Calculated properties

Crystal	Symmetry	System	Theory	Remark	Result
As2BaTi	P63/mmc, hexagonal	+3.6% biaxial strain in the (0001) plane	HISS	doubtful	average DOS within approximately ±0.2 eV of the Fermi level 0.120 states/eV per atom
Co9Nb2Zr	R-3m, rhombohedral	-	r²SCAN	-	density of states at the Fermi level 1.13 per eV per atom
CoPtTi4	P4/mmm, tetragonal	-	r²SCAN+SOC	-	average DOS within approximately ±0.2 eV of the Fermi level 0.592 states/eV per atom; maximum spin magnetic moment on a single atom 1.276 μ_B; magnitude of the largest atomic orbital magnetic moment 0.038 μ_B
TaTe2Br6	P-1	-	r²SCAN+rVV10	-	avg. Bader charge (Ta) 2.30 e; avg. Bader charge (Te) 0.34 e; avg. Bader charge (Br) -0.50 e